Computed values

fcc Ni / PBE / cell volume V (4 atoms) 43.46 Å³
Li4Mg2AlSi (space group P-4m2) / r2SCAN / conventional cell volume (Z = 1) 137.2 Å³
Ge2SbGaTe5 (space group P3m1) / LDA / volume of the unit cell (9 atoms) 237.3 Å³ / volume per atom 26.37 Å³
TiPdCuIn (space group F-43m) / r2SCAN / unit cell volume (16 atoms) 251.2 Å³
Na2HgO2 (space group I4/mmm) / r2SCAN / unit-cell volume 152.3 Å³ / number of atoms in the cell 10
Y3ZnIn2 (space group P4/mmm) / SG4 / cell volume 146.0 Å³ / number of atoms in the cell 6 / volume per atom 24.33 Å³
BiSbSeTe2 (space group C2/m) / MACE-MPA-0+D3(BJ) (machine-learned potential) / cell volume (Z = 4) 622.4 Å³
La2BrCl2 (space group P-3m1) / HSEsol / cell volume (Z = 2) 331.8 Å³